With r2SCAN, we obtain for CaLa2TiO6 (P2_1/c, No. 14) a Fröhlich α (electrons) of 3.82, an electron polaron stabilization energy of 276 meV, a m*_pol (electron) of 5.1 m0 and an effective longitudinal optical phonon frequency of 69 meV.
Calculations on Ag5BiS4 (Pmmn, No. 59) with r2SCAN yield a heat of formation of -0.14 eV atom⁻¹.
Calculations on MgCo4Ga3 (P4/mmm) with MACE-MPA-0 (machine-learned potential) yield a V/N of 12.3 Å3/atom.
With PBEsol, we obtain for Hf4CO (P2/m) an average DOS within approximately ±0.2 eV of the Fermi level of 0.798 states/eV per atom, an arithmetic mean of the Voigt and Reuss shear moduli of 87.73 GPa, a polycrystalline Young's modulus (Hill) of 224.7 GPa, an isotropic Poisson ratio (VRH) of 0.281, a polycrystalline longitudinal sound velocity of 4.658 km s⁻¹ and a transverse wave speed c_T in a polycrystalline solid of 2.573 km s⁻¹.
With HSE06, we obtain for K substituting for In in bixbyite diindium trioxide (8a position with (x, y, z) = (0, 0, 0)) a (−1/−2) level relative to the valence band maximum of 1.17 eV and a (−1/−2) level's depth below the conduction band minimum of 1.43 eV.
With r2SCAN, we obtain for Sc2Pd2GaAl3 (Cm, No. 8) an ε_2^inter(3 eV) of 11 and an ε_2^inter(5 eV) of 10.
With r²SCAN+rVV10 shifted to the HSE06 gap, we obtain for KCeHg2Br8 (P-1, No. 2) a long-wavelength index of refraction of 1.82, an ε_inf of 3.30, a 589 nm refractive index of 1.85, a Δn (long-wavelength limit) of 0.153, a refractive-index anisotropy at 589 nm of 0.164 and a reciprocal dispersive power of 33.
With r2SCAN, we obtain for ScNiAl2 (Cmcm) a bulk modulus K of 114 GPa.
Calculations on WCo2Zn (P4/mmm, No. 123) with WC yield a V/N of 12.1 Å3/atom.
With r²SCAN+U, we obtain for LaUO2Cl2 (P4mm, No. 99) (600 K) a median group velocity of heat-carrying phonons along the direction of lowest thermal conductivity of 1.6 km s⁻¹ and a median relaxation time τ of the heat carriers in the most thermally resistive direction of 5.0 ps.
Calculations on Zn5Ga12O2N14 (Pm, No. 6) with Boltzmann equation in r²SCAN yield an off-diagonal share of the lattice thermal conductivity at 300 K from r2SCAN Boltzmann transport of 0.71 %, a κ_L,max/κ_L,min (r2SCAN, 300 K) of 3.9, a r2SCAN phonon thermal conductivity κ_ph in the direction of poorest heat conduction at 300 K of 13.68 W/mK, a mean phonon Γ/ω (r2SCAN, 300 K) of 0.4 % and a directionally averaged lattice thermal conductivity κ_L at 300 K from the r2SCAN phonon BTE of 37.81 W/mK.
With r²SCAN + SOC, we obtain for LiLaSiO4 (P21/c) a r²SCAN bandgap including SOC of 5.17 eV.
Calculations on ordered In0.25Ga0.75As (Pmm2, No. 25) ((010) plane strained biaxially by +1%, remaining dimensions unchanged) with HSE06 yield a theoretical band gap of 0.75 eV. In experiments on In0.25Ga0.75As (alloy, F-43m), the band gap is 1.18 eV (film, strained on GaAs, optical measurement).
With r2SCAN, we obtain for ordered Mg0.5Cd0.5Cu (I4/mmm, No. 139) (fixed MgAgCu2 cell) a mean nearest-neighbor separation of 2.733 Å and an average of the 12 shortest interatomic distances from the Cd site of 2.734 Å.
Calculations on BaMg12Au6 (R-3m, No. 166) with r2SCAN yield a ⟨q_Bader⟩(Ba) of 1.28 e, a ⟨q_Bader⟩(Mg) of 1.42 e and a ⟨q_Bader⟩(Au) of -3.06 e.
Calculations on NaAlSe2 (I-42d) with HSE12 yield a m_e* of 0.23 m0.
With r2SCAN, we obtain for Mo5B3 (I4/mcm) a real part ε_1 of the complex permittivity for 633 nm light of -7.5 and an imaginary part of the dielectric constant at a wavelength of 633 nm of 18.
With HSE06+D3(BJ), we obtain for Sn3S2Se4 (P3m1) (+1% uniaxial strain along [0001]) a V/N of 23.8 Å3/atom.
With r2SCAN, we obtain for MgAg3Au2 (Cmmm, No. 65) (remark: metallic, and in good metals electrons carry most of the heat) a bulk/shear modulus ratio of 3.48, a longitudinal speed of sound of 3.56 km s⁻¹, a v_t of 1.62 km s⁻¹, an average sound velocity of 1.83 km s⁻¹, a Debye temp. of 210 K and an amorphous limit of the lattice thermal conductivity of 0.56 W/mK.
With r2SCAN, we obtain for the (11-22) surface of BaGaIO6 (P312) a surface energy per unit area of 0.91 J/m2.
With r2SCAN, we obtain for Ca2Mg(BO3)2 (C2/m, No. 12) (300 K) a third- to second-order force ratio F_3/F_2 in percent at classical thermal displacements of 13, a 100 × τ_4ph⁻¹/τ_total⁻¹ for heat-carrying modes of 17 and a coherences' conductivity κ_C as a percentage of total lattice thermal conductivity of 15.
Calculations on Fe5Pt4 (I4/mmm, No. 139) with r2SCAN yield an ε_2^inter(0.5 eV) of 49, an ε_2^inter(0.75 eV) of 37, an ε_2^inter(1 eV) of 29, an ε_2^inter(1.25 eV) of 31, an ε_2^inter(1.5 eV) of 26 and an ε_2^inter(2 eV) of 30.
Calculations on LiSrTlCl6 (P312, No. 149) with MACE-MPA-0 (machine-learned potential) (remark: without LO-TO splitting) yield a maximum zone-center phonon frequency (no LO-TO splitting) of 220 cm-1.
Calculations on MnSbO4 (Pbcn) with r²SCAN+U shifted to the HSE06 gap yield a refractive index for 589 nm light polarised parallel to the a-axis of 2.29, a refractive index at 589 nm for light polarized along b of 2.40 and a n_c(589 nm) of 2.35.